[r²SCAN+rVV10] Cu1 Hg1 K1 S2 [P2/c, No. 13]: average electron effective mass = 0.52 m_0
[r²SCAN] zinc metagermanate [C2/c, No. 15]: average electron effective mass = 0.30 m_0
[r²SCAN] Ba1 Cr4 S7 [P2_1/c, No. 14]: average electron effective mass = 2.50 m_0
[r²SCAN] zinc chromate [P2/c, No. 13]: average electron effective mass = 1.11 m_0
[r²SCAN+rVV10] C7H4O3Pb [P2_1/c, No. 14]: average electron effective mass = 1.80 m_0
[r²SCAN] Al6 As3 P1 Sb2 [P-4m2, No. 115] (remark: doubtful): average electron effective mass = 0.24 m_0
[r²SCAN+rVV10] Br6 Pd1 Ru1 [C2/m, No. 12]: average electron effective mass = 2.70 m_0
[r²SCAN+U] Li3CoCr3O8 [R-3m]: average electron effective mass = 2.00 m_0
[r²SCAN+U] vanadium sesquioxide [P1, No. 1]: average electron effective mass = 24.00 m_0
[PBEsol] Mo1 N3 Sc1 [Cmcm, No. 63]: average electron effective mass = 0.69 m_0
[r²SCAN] Mg2BeHgZn2Te6 [C2]: average electron effective mass = 0.17 m_0
[HSE06 with spin-orbit coupling where it matters, over all directions] ordered In0.75Ga0.25N [Cm, No. 8]: average electron effective mass = 0.11 m_0
[LDA] Cs6 Hg4 K1 P4 Rb1 [Cm, No. 8]: average electron effective mass = 0.82 m_0
[r²SCAN+rVV10] S6 Sb2 Tl2 U1 [P-1, No. 2]: average electron effective mass = 16.00 m_0
[r²SCAN+D3(BJ)] Pt1 S6 Sn1 Ti1 [R3, No. 146]: average electron effective mass = 1.22 m_0
[rev-vdW-DF2] zirconium trisulfide [Cmcm, No. 63], under 4.5 GPa pressure: average electron effective mass = 0.41 m_0
[r²SCAN+U+rVV10] Al1 Br6 Mn1 [C2/m, No. 12]: average electron effective mass = 2.20 m_0
[r²SCAN+rVV10] CuC6N2H4SCl [Ima2, No. 46]: average electron effective mass = 3.20 m_0
[r²SCAN+rVV10] Ag4 Au1 Br5 [R3m, No. 160]: average electron effective mass = 0.13 m_0
[r²SCAN] rhombohedral aluminum carbide, strained +1.2% in shear between [1-100] and [11-20]: average electron effective mass = 0.35 m_0
[PBEsol] In2 N4 Sc1 Y1 [P4mm, No. 99]: average electron effective mass = 0.28 m_0
[HISS] Cl4 Cs1 Ge1 Rb1 [I4mm, No. 107]: average electron effective mass = 0.29 m_0
[PBEsol] rhombohedral lanthanum chromite, +3% (10-10) biaxial strain, out-of-plane dimension fixed (remark: doubtful): average electron effective mass = 0.87 m_0
[mBJ] ordered Sn0.2Si0.8C [I-4m2, No. 119]: average electron effective mass = 0.33 m_0